* monoclinic GeSbSe [C2/m]: rev-vdW-DF2 magnetic moment 0.00 μB/formula unit
* B2O3 [P42/mnm]: r2SCAN magnetic moment 0.00 μB/formula unit
* Na2Ca3PaS6 [C2/m]: r2SCAN magnetic moment 1.00 μB/formula unit
* rhombohedral Ba6Gd2W3O18 [R-3m]: r2SCAN magnetic moment 14.00 μB/formula unit
* cubic Mn6ZnGaN2 [Fm-3m]: PBEsol (remark: other calculations of this phase find no net moment) magnetic moment 7.12 μB/formula unit
* trigonal V2TeSe3 [P-3m1]: LDA (remark: another spin order may be lower) magnetic moment 1.36 μB/formula unit
* monoclinic Mn15CrO32 [C2/m]: r2SCAN+U magnetic moment 47.00 μB/formula unit
* orthorhombic BeFeN2 [Pna21]: r2SCAN magnetic moment 0.00 μB/formula unit
* tetragonal USn3 [P4/mmm]: LDA magnetic moment 0.00 μB/formula unit
* orthorhombic KWOF2 [I212121]: r2SCAN+rVV10 magnetic moment 0.00 μB/formula unit
* Sb2Te3 [C2/m]: rev-vdW-DF2 magnetic moment 0.00 μB/formula unit
* monoclinic CoNi3 [C2/m]: HSE03 (remark: doubtful: the cell isn't fully relaxed; another spin order may be lower) magnetic moment 4.60 μB/formula unit